Simulation summary

monoclinic Zn2(BO3)(OH) (space group P21), (10-1) face, top layer OH, then Zn by r2SCAN meta-GGA -> unoccupied surface-state position below the conduction band edge 0.25 eV, isotropic surface stress f (tensile positive) 2.4 N/m